| Compound | Symmetry | System | Functional | Formation energy [eV per atom] | measured |
|---|---|---|---|---|---|
| PtPdMg2 | Fm-3m | - | r2SCAN | -0.82 | - |
| In4Pd3RhSr2 | P-4m2 | - | r2SCAN | -0.64 | - |
| Ti2NaRb3Cl9 | Cm | - | r2SCAN+U+rVV10 | -2.10 | - |
| CoFeMn2 | Amm2 | 1 + 1 superlattice | PBEsol | 0.00 | - |
| AlMn3V2 | P-3m1 | - | r2SCAN | -0.33 | - |
| FeTa2F12 | P-1 | - | r2SCAN+U+rVV10 | -3.31 | - |
| Ga2FeMn | I4/mmm | - | r2SCAN | -0.17 | - |
| Sc2Se3O9 | P6_3/m | - | r2SCAN | -1.94 | Sc2Se3O9 (amorphous): formation enthalpy = -660.91 kcal/mol, or -2.0471 eV/atom (298 K, solution calorimetry) |
| Mo5Sb4 | I4/m | - | MACE-MPA-0 (machine-learned potential) | 0.08 | - |
| Hf3Ta3Ti2 | Immm | - | SG4 | 0.16 | - |
| AuYBa2O6 | Fm-3m | - | MACE-MPA-0 (machine-learned potential) | -2.18 | - |
| AlPt2ScSr | I-4m2 | - | r2SCAN | -1.09 | - |